Calculated properties

Crystal & Symmetry & Functional & Remark & Result \\
\hline
Na3 S4 U1 & Cmmm, No. 65 & r2SCAN & - & net magnetic moment per formula unit 0.00 μB \\
Co1 Rh3 Ru3 & R3m, No. 160 & SOGGA & another spin order may be lower & total spin moment 1.99 μB/formula unit \\